Computed values

HSE06 predicts that FrEuO2 (P63/mmc) has a calculated bandgap energy of 3.02 eV. r2SCAN gives Mg4Pt2InAl (P-6m2) a Pt 5d partial density of states at the Fermi level per eV per Pt atom of 0.14, an In 5s partial density of states at the Fermi level per eV per In atom of 0.053, an In 5p partial density of states at the Fermi level per eV per In atom of 0.60 and an Al 3p partial density of states at the Fermi level per eV per Al atom of 0.58. HSE06 with spin–orbit coupling gives holes in fcc H3La a S (300 K, doping 1e+18 cm⁻³) of 301 μV K⁻¹, a S (300 K, doping 1e+19 cm⁻³) of 149 μV K⁻¹ and a S (300 K, doping 1e+20 cm⁻³) of 38 μV K⁻¹. r2SCAN gives InLa8Mg2 (C2/m, No. 12) a bare intraband plasma frequency ħω_p of 2.33 eV, a smallest eigenvalue of the unscreened plasma frequency tensor of 2.05 eV, a lowest plasmon energy ħω_pl of 10.35 eV, a −ε′/ε″ (633 nm) of 0.50, a solar absorptivity of the opaque material of 33 % and a luminous transmittance of a 10 nm thick film of 22 %. r²SCAN+U predicts that Sr3CaMnTi3O12 (Pma2) has a Mn quadrupolar coupling magnitude of 26.4 MHz and a position of the highest-frequency peak in the manganese NQR spectrum of 7.78 MHz. HSE12s predicts that AlY4Zn3 (Pmmm, No. 47) has a density of electronic states g(E) within roughly 0.4 eV on either side of the Fermi level of 0.608 states/eV per atom. r2SCAN predicts that IrNiW2 (Pmm2, No. 25) (remark: metallic, and in good metals electrons carry most of the heat) has a carrier thermal conductivity at 300 K according to the Wiedemann–Franz law of 44 W/(m·K), a B/G of 2.22, a longitudinal sound velocity vL of 5.31 km s⁻¹, a transverse speed of sound of 2.81 km s⁻¹, a mean sound speed of 3.15 km s⁻¹, a θ_Debye of 388 K and a minimum lattice thermal conductivity κ_min of 1.0 W/(m·K). r²SCAN+rVV10 with HSE06 band edges predicts that a substitutional gallium impurity at the germanium site in δ-GeS2 (I41/acd, No. 142) (remark: further charges may be stable) has a full width at half maximum of the emission band at 300 K for electron capture at charge 0 of 0.42 eV. r2SCAN gives ScMnFe2C (P4/mmm) a ΔHf of -0.04 eV atom⁻¹. r2SCAN predicts that AgCu2Mn (R-3m, No. 166) (under an applied pressure of 15 GPa) has a cell parameter a of 4.144 angstrom, a c-axis length of 10.18 angstrom, a density of 9.538 g/cm^3, a mean distance to the closest neighbouring atom of 2.537 angstrom, a min. Mn–1NN distance of 2.536 angstrom and a longest center-to-vertex distance in the Mn coordination polyhedron of 2.551 angstrom. r²SCAN+rVV10 gives a Fe8NbScZr2(0001) slab (R3m, No. 160) a specific surface energy of 2.57 J/m2. r2SCAN predicts that Y4IrGe8 (Pmm2) has an avg. Bader vol. (Y) of 15.7 Å3, an avg. Bader vol. (Ir) of 22.8 Å3 and an avg. Bader vol. (Ge) of 23.2 Å3. r2SCAN predicts that BeP2 (P21/c, No. 14) (for T = 300 K) has a frequency ω at which the normalized cumulative κL reaches 50% of 92 cm^-1 and a frequency ω at which the normalized cumulative κL reaches 90% of 175 cm^-1. r2SCAN gives CeMn4S8 (R-3m) a magnetic polarization J of 0.079 T and a degree of spin polarisation at the Fermi energy of -43 %. PBEsol+DMFT gives CoFe3MnPd (P3m1, No. 156) a max. long-lived d moment (PM state) of 3.572 μ_B and a largest instantaneous d-shell magnetic moment of 3.728 μ_B. PBEsol gives BaCdOPo (P63mc, No. 186) (remark: doubtful) an average electronic part of the relative permittivity of 8.585 and a directionally averaged long-wavelength refractive index of 2.930. r²SCAN+U predicts that Co3O6Tl (C2/m, No. 12) has a stiffness coefficient c46 of 10.8 GPa. r²SCAN+U gives Ba3Fe3O14SbSi2 (P321, No. 150) a ΔHf of -2.60 eV atom⁻¹. r²SCAN+rVV10 predicts that I-42d CuPN2(101) on F-43m BP(100) has a shortest distance across the interface of 1.36 angstrom and an interface dipole of 0.41 eV. r2SCAN gives Cd2Hg2Se3Te (Pm, No. 6) (-0.75% (100) biaxial strain) a softest optical mode frequency at q = 0 (negative if unstable) of 17.76 cm^-1. r²SCAN+rVV10 gives C12H11Br4NO2 (P21, No. 4) a per-atom electron population of the occupied N(2p) states of 3.5, a centroid of the occupied N 2p PDOS (E_VBM = 0) of -2.83 eV, a per-atom electron population of the occupied Br(4p) states of 5.0 and a centroid of the occupied Br 4p PDOS (E_VBM = 0) of -1.79 eV. HSE06 predicts that CsNaO3Ti (Cmcm, No. 63) has a ΔHf of -2.50 eV atom⁻¹. r²SCAN+U+rVV10 predicts that NaWBr6 (C2/c) has a W-site μ_spin magnitude (incl. SOC) of 0.73 μ_B. r2SCAN gives CCaNiRh2 (P4/mmm, No. 123) a density of states at the Fermi level of 0.13 per eV per atom.